- MoRh2Cu in No. 194: DFT (r2SCAN) total spin moment 0.00 μB/formula unit
- Fe3Co2Cu7 in No. 115: DFT-PBE (remark: another spin order may be lower) magnetic moment 11.47 μB per formula unit
- PdO2 in P-3m1: r2SCAN+rVV10 net magnetic moment per f.u. 0.00 μB
- WAl4 in Cm: vdW-DF3-opt2 magnetic moment 0.00 μB per formula unit
- B5O3N3 in No. 59: DFT (r2SCAN) net moment per formula unit 0.00 μB
- IrCo3Si4 in No. 6: DFT (LDA) total magnetic moment per formula unit 0.11 μB
- TaV2O6(PO4) in P4/n: r2SCAN+U net moment per formula unit 0.00 μB
- MnHfSb2 in No. 164: DFT (r2SCAN) total spin moment 4.25 μB/formula unit
- NaAg3O2 in No. 72: DFT (r2SCAN) magnetic moment per formula unit 0.00 μB
- VMnB3 in No. 63: DFT-PBE net magnetic moment 0.00 μB per formula unit
- MnNi6Ga in No. 123: DFT (LDA) net moment per formula unit 4.22 μB
- Zn2TeSe in No. 122: hybrid DFT (HSE06) total spin moment per formula unit 0.00 μB
- K4Ag(CO3)2F2 in Cmce: DFT (r2SCAN) total magnetic moment 0.59 μB/formula unit
- Hf2NbVGa12 in No. 99: DFT-PBE (remark: another spin order may be lower) net magnetic moment 1.07 μB per formula unit
- Li18Rh4Be3H15 in No. 107: DFT (r2SCAN) magnetic moment 0.00 μB/formula unit
- SrCaMnSb2 in No. 9: hybrid DFT (HSE06) total magnetic moment 0.00 μB per formula unit
- BaGd2O3 in No. 12: hybrid DFT (HSE06) magnetic moment 0.00 μB/formula unit
- YPt3H in No. 160: DFT-PBEsol total spin moment per formula unit 0.00 μB
- V3Mn3Ga5 in No. 194: DFT-PBE (remark: another spin order may be lower) total magnetic moment 5.12 μB/formula unit
- Y2Cu5Bi in No. 44: DFT (r2SCAN) net moment per formula unit 0.00 μB
- Rh2SbTe6 in P-31m: DFT (r2SCAN) magnetic moment 0.00 μB/formula unit
- HfRuP8 in No. 163: DFT (r2SCAN) net moment 0.00 μB/formula unit
- beta-iron disilicide: DFT (r2SCAN) magnetic moment 0.00 μB/formula unit
- CrCu5As in P4/mmm: DFT (r2SCAN) (remark: not the ground state) magnetic moment per formula unit 4.16 μB